DFT results

formula  space group  functional  remark  total spin moment [μB per formula unit]
LiCoF4  P2_1/c  PBEsol+U  not the ground state  4.00
TiGe2O6  P4_2/mnm  DFT (r2SCAN)  -  0.00
MgZn3O4  I4/mmm  DFT (r2SCAN)  -  0.00
wurtzite CdSe  -  r2SCAN+rVV10  -  0.00
KCaAs  P-6m2  HSEsol  -  0.00
Li3Mg4Al3O10  C2/m  DFT (r2SCAN)  -  0.00
Sc6Ni3P4S2  Cmcm  DFT (r2SCAN)  -  0.00
Ba2SnO4  P4/mmm  DFT (r2SCAN)  -  0.00
Ag6(TeO6)(O2)  R-3  DFT (r2SCAN)  -  0.00
orthorhombic SrCuO2  -  r2SCAN+rVV10  -  0.00
PbLa2S4  I-42d  r2SCAN+rVV10  -  0.00
Ti6PdIn  Pm-3  DFT (r2SCAN)  -  0.00
Co2Sn3S3  R-3  DFT (r2SCAN)  -  0.00
NbCoGe  P4/nmm  DFT-PBEsol  -  0.00
ζ-V4C3  -  DFT (r2SCAN)  -  0.00
inverse Heusler Mn2FeAl  F-43m  DFT (r2SCAN)  another spin order may be lower  9.0